{"formula": "InGa3N4", "sg": "R3m", "case": "Ge substituting for In, 1 in 4", "xc": "r²SCAN", "ΔE_sub [eV]": 0.05}
{"formula": "stannite Cu₂CdGeSe₄", "sg": "I4̄2m, no. 121", "case": "point defect V_Se, in the growth that favours it most", "xc": "r²SCAN with HSE06 band edges", "remark": "further charges may be stable", "defect formation energy with E_F halfway between the VBM and CBM [eV]": 1.62}
{"formula": "RuOCl₂", "sg": "Immm, no. 71", "case": "at 300 K", "xc": "r²SCAN+rVV10", "remark": "These force constants put the top of the spectrum at 860 cm⁻¹, where frozen waves give 912, so the fit is doubtful", "median group speed of heat-carrying modes in the direction of best heat conduction [km/s]": 4.6, "median lifetime of heat-carrying phonons along the direction of highest thermal conductivity [ps]": 13}
{"formula": "Ag(111)/antifluorite-structured Na₂O(111) interface", "xc": "r²SCAN+rVV10", "remark": "this method failed a lab check: a work of adhesion's change between two substrates", "interfacial work of separation [J m⁻²]": 0.51, "work of adhesion (capped at twice the metal surface energy) [J m⁻²]": 0.51, "contact angle [degrees]": 126}
{"formula": "Cs₂KGa₉", "sg": "I4̄m2, no. 119", "xc": "r²SCAN", "main component V_zz of the EFG tensor at Cs [×10²¹ V/m²]": -7.39, "asymmetry parameter η of the Cs EFG tensor": 0.00, "size of the Cs NMR quadrupolar coupling C_Q [MHz]": 0.613, "highest Cs NQR frequency [MHz]": 0.131, "main component V_zz of the EFG tensor at K [×10²¹ V/m²]": -1.51, "asymmetry parameter η of the K EFG tensor": 0.00}
{"formula": "Cu₂HgIn₂S₅", "sg": "Cm, no. 8", "case": "point defect Nd_Hg, in the growth that favours it most", "xc": "r²SCAN with HSE06 band edges", "defect formation energy with E_F halfway between the VBM and CBM [eV]": 1.36}
{"formula": "Si₄₇N₄₃O₁₀ glass (mass density 2.877 g cm⁻³)", "xc": "r²SCAN+rVV10", "remark": "a learned potential made the glass", "⟨Z*⟩ of N [e]": -2.60, "⟨Z*⟩ of O [e]": -2.19, "⟨Z*⟩ of Si [e]": 2.84}
{"formula": "ScPtGaSi", "sg": "Amm2", "xc": "r²SCAN", "occupation n_3d per Sc atom": 1.9, "centre of gravity of the occupied Sc 3d states with respect to the Fermi energy [eV]": -2.77, "occupation n_5d per Pt atom": 8.9, "centre of gravity of the occupied Pt 5d states with respect to the Fermi energy [eV]": -4.87, "occupation n_4s per Ga atom": 1.1, "centre of gravity of the occupied Ga 4s states with respect to the Fermi energy [eV]": -7.90}
{"formula": "Bi₃O₄F", "sg": "R3̄m, no. 166", "xc": "r²SCAN", "Bi–O nearest-neighbor distance [Å]": 2.12, "Bi–F nearest-neighbor distance [Å]": 2.80}
{"formula": "Rb₄KHg₃F₁₂", "sg": "Im3̄m, no. 229", "xc": "r²SCAN", "elastic tensor component C11 [GPa]": 74.6, "elastic tensor component C12 [GPa]": 30.6, "elastic tensor component C44 [GPa]": 6.6}
{"formula": "Ba₃SnS₄", "sg": "Pmm2, no. 25", "xc": "r²SCAN+rVV10", "electron density-of-states effective mass [m_e]": 1.4, "effective density of states in the conduction band at 300 K [per cm³]": 3.9e+19, "energy separation to the next conduction band [eV]": 1.80, "hole effective mass m_h* [m_e]": 0.61, "valence-band density-of-states effective mass [m_e]": 0.74, "effective density of states at the valence band edge at 300 K [per cm³]": 1.6e+19}
{"formula": "Cd₂Ge₂As₃P", "sg": "C2, no. 5", "xc": "r²SCAN+rVV10", "main component V_zz of the EFG tensor at P [×10²¹ V/m²]": -6.74, "asymmetry parameter η of the P EFG tensor": 0.81}